First-principles data

We ran r2SCAN+rVV10 on Au2BaSe4Si(010) (No. 23) (2 Se termination above BaAu2Si, from the bulk band edges) and found that its E_vac − E_VBM is 5.12 eV. We ran r2SCAN on the (010) surface of CoAsS (Pca21) (no spin) and found that its E_vac − E_VBM is 5.55 eV.